Calculated properties

I-42d AgGaTe2(110) on F-43m InAs(110); r²SCAN+rVV10 with dielectric-dependent hybrid r²SCAN band edges (remark: not checked against measurements); valence band offset ΔEv (positive if lower in InAs): 0.03 eV; conduction band offset ΔEc (positive if lower in InAs): 0.90 eV
Ag₃PS₄(010)/CaMoO₄(112) heterojunction; r²SCAN+rVV10 with HSE06 band edges; valence band offset ΔEv (positive if lower in CaMoO₄): 2.56 eV; conduction band offset ΔEc (positive if lower in CaMoO₄): 0.04 eV
F-43m SiGe(110) on P-4m2 Ga2AsP(100) [zincblende (110)], fit 3; DFT-HSE06 (remark: this method missed its lab check); valence band offset ΔEv (positive if lower in Ga₂AsP): 0.49 eV; conduction band offset ΔEc (positive if lower in Ga₂AsP): -0.25 eV
R-3m Sb2Te3(0001) on Pm-3m Sr3BiN(110); r²SCAN+rVV10 with HSE06 band edges; valence band offset ΔEv (positive if lower in Sr₃BiN): -0.736 eV; conduction band offset ΔEc (positive if lower in Sr₃BiN): -1.25 eV
P2/c ZnWO4(110) on Cmc21 BaMgF4(010); r²SCAN+rVV10 with HSE06 band edges; valence band offset ΔEv (positive if lower in BaMgF₄): 2.13 eV; conduction band offset ΔEc (positive if lower in BaMgF₄): -2.98 eV
Bi₂SiO₅(100)/MnTiO₃(01-12) heterojunction; r²SCAN+rVV10 with HSE06 band edges; valence band offset ΔEv (positive if lower in MnTiO₃): -1.05 eV
RbDyS₂(10-14)/ferroelectric orthorhombic HfO₂(110) heterojunction; r²SCAN+rVV10 with HSE06 band edges (remark: 4f levels left out); valence band offset ΔEv (positive if lower in HfO₂): 2.16 eV; conduction band offset ΔEc (positive if lower in HfO₂): -0.74 eV
ferroelectric orthorhombic ZrO₂(110)/MgTe₂O₅(001) heterojunction; r²SCAN+rVV10 with HSE06 band edges; valence band offset ΔEv (positive if lower in MgTe₂O₅): -2.11 eV; conduction band offset ΔEc (positive if lower in MgTe₂O₅): 0.116 eV
cubic GeTe(100)/SrCaSi(001) heterojunction, lattice match 2; r²SCAN+rVV10 with HSE06 band edges; valence band offset ΔEv (positive if lower in SrCaSi): 0.143 eV; conduction band offset ΔEc (positive if lower in SrCaSi): -0.417 eV
ZnGa₂O₄(100)/AgCl(100) heterojunction; r²SCAN+rVV10 with HSE06 band edges; valence band offset ΔEv (positive if lower in AgCl): -1.78 eV
Ge(110)/SiGe(110) heterojunction; r²SCAN+rVV10 with HSE06 band edges (remark: not checked against measurements); valence band offset ΔEv (positive if lower in SiGe): 0.46 eV; conduction band offset ΔEc (positive if lower in SiGe): 0.12 eV
P63/mmc BaNiO3(11-20) on I4/mmm Ca4Bi2O(001); r²SCAN+rVV10 with HSE06 band edges; valence band offset ΔEv (positive if lower in Ca₄Bi₂O): -3.01 eV; conduction band offset ΔEc (positive if lower in Ca₄Bi₂O): -0.73 eV